1. AuAgIn [P4/nmm]: DFT (PBEsol) ρ0λ along c 12.36 10⁻¹⁶ Ω m²
2. LaAgAl2 [Cmcm], (101) surface plane: DFT (r2SCAN) surface formation energy 1.13 J m-2
3. SrGa4O7 [C2/c]: DFT (r2SCAN) Pugh's ductility index (B/G) 2.72, speed of sound (longitudinal) 5.71 km s⁻¹, transverse sound velocity 2.84 km s⁻¹, average sound velocity 3.19 km s⁻¹, Debye temperature 391 K, κL,min 1.1 W/m-K
4. Ba2BiInS5 [Cmc21]: r2SCAN+rVV10 Pugh's ductility index (B/G) 1.97, speed of sound (longitudinal) 3.87 km s⁻¹, transverse sound velocity 2.13 km s⁻¹, average sound velocity 2.37 km s⁻¹, Debye temperature 235 K, κL,min 0.50 W/m-K
5. NaPbAlF6 [P-31c]: DFT (r2SCAN) electron density-of-states effective mass 0.81 m₀, effective density of states in the conduction band at 300 K 1.8e+19 cm⁻³, energy separation to the next conduction band 1.05 eV, hole mass 1.5 m₀, m*_DOS,h 2.2 m₀, effective density of states at the valence band edge at 300 K 8.3e+19 cm⁻³
6. ZnGa4As4S [R3m], at 300 K: DFT (r2SCAN) median phonon MFP for thermal transport 190 nm, median speed of heat-carrying phonons 2.6 km s⁻¹, median phonon scattering time for heat-carrying modes 75 ps
7. RbTl2MoBr8 [P2/m]: r2SCAN+U+rVV10 occupied Mo 4d band centre relative to the VBM -3.28 eV, n(Br 4p) per atom summed over filled states 5.3, occupied Br 4p band centre relative to the VBM -2.46 eV
8. Hf3CBi [Cmcm]: DFT (r2SCAN) ωp 3.18 eV, Fermi velocity vF (rms) 4.17 ×10⁵ m/s, ρλ 21.5 ×10⁻¹⁶ Ω m², plasma frequency along the direction where it is lowest 2.63 eV, ħω_p (max) 3.70 eV, ρλ product along the best axis 16.1 ×10⁻¹⁶ Ω m²
9. Ag3Sn5P6 [I-42m]: DD-RSH-CAM with spin-orbit coupling calculated lowest direct band-to-band transition energy minus band gap in DD-RSH-CAM 0.08 eV
10. Y2Nb3Si4 [P41212]: DFT (r2SCAN) mean atoms-in-molecules (AIM) basin volume for Y 14.8 Å^3, mean atoms-in-molecules (AIM) basin volume for Nb 16.4 Å^3, mean atoms-in-molecules (AIM) basin volume for Si 20.9 Å^3
11. Na2Y2SnS6 [C2/m]: DFT (r2SCAN) distance between the nearest tin and sulfur atoms 2.55 angstrom, distance between the nearest yttrium and sulfur atoms 2.73 angstrom, distance between the nearest sodium and sulfur atoms 2.86 angstrom
12. Mg6PtZn [I4/mmm]: DFT (r2SCAN) mean atoms-in-molecules (AIM) basin volume for Mg 13.4 Å^3, mean atoms-in-molecules (AIM) basin volume for Pt 43.6 Å^3, mean atoms-in-molecules (AIM) basin volume for Zn 28.6 Å^3
13. Fr2SbCl5 [I4mm]: r2SCAN+rVV10 shifted to the HSE06 gap direct absorption onset at α = 1 μm⁻¹ 4.35 eV, calculated optical absorption onset relative to Eg 0.38 eV, direct absorption onset at α = 10 μm⁻¹ 4.39 eV, linear absorption coefficient (direct transitions, 589 nm) 0.00 per μm, ideal solar cell efficiency η (thickness L = 0.5 μm, direct absorption) 0.0 %
14. Li2Tl2NpTe4 [C2/m]: r2SCAN+rVV10 electric field gradient (EFG) Vzz at lithium nuclei -0.014 ×10²¹ V/m², (Vxx − Vyy)/Vzz at the Li site 0.55, magnitude of the Li quadrupole coupling constant 0.013 MHz, Li NQR frequency ν_NQR (highest line) 0.007 MHz, electric field gradient (EFG) Vzz at thallium nuclei -3.88 ×10²¹ V/m², (Vxx − Vyy)/Vzz at the Tl site 0.29
15. Ag2HgGeSe3S [Cm]: r2SCAN+rVV10 formation energy -0.23 eV/atom
16. SrAuIn [Pnma]: DFT (r2SCAN) bare Drude plasma energy 3.34 eV, lowest bare plasma energy over all polarisations 2.75 eV, energy of the lowest plasmon mode 11.00 eV, −Re(ε)/Im(ε) at a wavelength of 633 nm 0.06, total solar absorptance of an opaque surface 40 %, daylight transmittance of a 10 nm film 25 %
17. Lu3Fe7Co2 [R-3m]: DFT (r2SCAN) density 9.62 g cm⁻³, energy above the convex hull of competing phases 44 meV per atom, cohesive energy 4.69 eV/atom, density of states at the Fermi energy 0.52 per eV per atom
18. amorphous Si52Al48 oxynitride with 20% N: r2SCAN+rVV10 (remark: a learned potential made the glass) high-frequency relative permittivity (ε∞) 2.78, ε_static 6.73
19. WGe3O8 [Immm]: DFT (PBEsol) W–neighbour distance averaged over the 6 closest atoms 1.970 angstrom
20. K3YOs2O9 [P-3m1]: hybrid DFT (HSE06) magnitude of the largest Os magnetic moment within atomic spheres 0.71 μB
21. Sr2RhSi [R3m]: r2SCAN+rVV10 reflectivity at 450 nm 54 %, reflectivity at 550 nm 47 %, reflectivity at 633 nm 65 %, reflectivity at 650 nm 64 %
22. LaIrIn [Pnma]: DFT (r2SCAN) mean atoms-in-molecules (AIM) charge on La 1.44 e, mean atoms-in-molecules (AIM) charge on Ir -1.64 e, mean atoms-in-molecules (AIM) charge on In 0.20 e
23. zinc silicon nitride [Pmc21]: HSE06 with spin-orbit coupling where it matters CBM effective mass 0.35 m₀
24. MgZn2HgSe4 [Fmm2]: HSE03 calculated band gap 1.75 eV